MgMnSe2 (space group P-4m2)
functional: DFT (r2SCAN)
total spin moment: 0.00 μB/formula unit

NaRu2O4 (space group Pnma)
functional: DFT (r2SCAN)
magnetic moment: 0.00 μB per formula unit

VSn$_2$TaSe$_8$ (space group P2/m)
functional: HSE06+D3(BJ)
remark: another spin order may be lower
magnetic moment: 1.60 μB per formula unit

V$_2$AlAs$_3$ (space group Amm2)
functional: r2SCAN+rVV10
magnetic moment per formula unit: 0.00 μB

double perovskite Pb$_2$MgTeO$_6$ (space group Fm$\bar{3}$m)
functional: DFT (r2SCAN)
magnetic moment: 0.00 μB/formula unit

Rb$_3$KBa$_4$Ti$_4$Nb$_4$O$_{24}$ (space group P3m1)
functional: DFT (r2SCAN)
magnetic moment per formula unit: 0.00 μB

Fe$_2$Cu$_2$InAl (space group P$\bar{6}$m2)
functional: revPBE
remark: another spin order may be lower
net moment per formula unit: 4.65 μB

Ho2CuSb4 (space group Pccm)
functional: r2SCAN+rVV10
remark: 4f moments left out
total magnetic moment per formula unit: 0.00 μB